- Hg4MgSTe4 in Imm2, No. 44: PET-MAD-S 1.6 (machine-learned potential) cell volume (20 atoms) 656.8 Å³
- NiZrSi2 in Cmcm, No. 63: DFT (PBEsol) volume of the unit cell 229.5 Å³, number of formula units Z 4
- Nb2TaTi in Fm-3m, No. 225: DFT (PBEsol) cell volume V 275.8 Å³, number of atoms in the cell 16
- La3CSb in Pnma, No. 62: r2SCAN meta-GGA unit-cell volume 556.2 Å³, number of atoms in the cell 20
- SnPtS4 in P2/m: DFT-LDA volume of the conventional unit cell (Z = 1) 116.4 Å³
- Co7PdSi4 in Pmm2, No. 25: PET-OMat-S (machine-learned potential) cell volume V 136.1 Å³, number of atoms in the cell 12
- AlB3N4 in P-43m: PET-OMAD-S (machine-learned potential) conventional cell volume (8 atoms) 55.73 Å³, volume per atom 6.966 Å³
- Zn3HgTe4 in P3m1, No. 156: PBEsol+U cell volume 232.9 Å³, number of formula units Z 1
- BiMgK in P4/nmm, No. 129: DFT-LDA cell volume V 188.9 Å³, number of atoms in the cell 6
- sodium indate in R-3m, No. 166: revPBE+D3 volume of the unit cell (hexagonal axes, Z = 3) 156.8 Å³
- Ni4AgW in F-43m, No. 216: r2SCAN meta-GGA unit-cell volume (Z = 4) 289.9 Å³, volume per atom 12.08 Å³
- Hg2Zn6S6TeSe in Imm2, No. 44: r2SCAN meta-GGA volume of the conventional unit cell 721.0 Å³, number of formula units Z 2, volume per atom 22.53 Å³
- A15 V3Au in Pm-3n: r2SCAN meta-GGA cell volume V 113.4 Å³, number of atoms in the cell 8
- NiPt2Ru3 in Cm, No. 8: SevenNet-l3i5 (machine-learned potential) cell volume V 169.2 Å³, number of formula units Z 2
- K4MgS3 in C2221: r²SCAN+rVV10 volume of the unit cell 951.0 Å³, number of atoms in the cell 32
- BeCu2SiS4 in I-42m: HSE06 hybrid DFT unit-cell volume 268.4 Å³, number of atoms in the cell 16
- SiSn in R3m: DFT (PBEsol) volume of the conventional unit cell (hexagonal axes) 1131 Å³, number of formula units Z 21
- SiO2 in P6222: r2SCAN meta-GGA unit-cell volume (9 atoms) 122.8 Å³
- V4Nb2Si5 in Ibam, No. 72: r2SCAN meta-GGA volume of the unit cell 598.0 Å³, number of formula units Z 4
- La2CoAg in P4/mmm: r2SCAN meta-GGA volume of the conventional unit cell (Z = 1) 96.59 Å³, volume per atom 24.15 Å³
- ScNaSi2O6 in Pbcn, No. 60: r2SCAN meta-GGA unit cell volume 456.4 Å³, number of atoms in the cell 40, volume per atom 11.41 Å³
- B1 tin carbide: DFT-LDA volume of the unit cell 103.6 Å³, number of atoms in the cell 8
- chalcopyrite silver aluminum selenide: vdW-DF2 conventional cell volume 436.5 Å³, number of atoms in the cell 16, volume per atom 27.28 Å³
- Tl3MgCa2 in P-3m1, No. 164: r2SCAN meta-GGA unit cell volume (6 atoms) 162.0 Å³
- CdKSb in P6_3/mmc, No. 194: r²SCAN+rVV10 unit cell volume (6 atoms) 200.9 Å³
- NiLaGe2 in R-3m, No. 166: DFT-LDA volume of the conventional unit cell (hexagonal axes, Z = 3) 222.0 Å³
- LuK3I6 in C2, No. 5: r²SCAN+rVV10 volume of the unit cell (Z = 2) 910.0 Å³
- Mo in Fm-3m: DFT (PBE) volume of the unit cell 64.17 Å³, number of atoms in the cell 4
- Cu2HfTe3 in P21/m: r²SCAN+rVV10 cell volume (12 atoms) 307.9 Å³
- HfZr5RuS in P1: DFT (PBEsol) cell volume (8 atoms) 161.7 Å³
- SbOBr in Pnma: r²SCAN+D4 unit cell volume (Z = 4) 301.2 Å³
- Ti4S5O in C2, No. 5: DFT (PBEsol) volume of the conventional unit cell (20 atoms) 315.0 Å³